| Compound | Symmetry | Case | Method | Surface energy per unit area [J m⁻²] |
|---|---|---|---|---|
| RhZrP | Pnma | (210) facet, outermost layer P, subsurface Zr | r²SCAN | 1.7 |